| crystal | space group | method | remark | formation enthalpy [eV/atom] |
|---|---|---|---|---|
| rhombohedral GaAlAs2 | R-3m | LAK | doubtful: it includes the strain energy of another functional's geometry | 0.0 |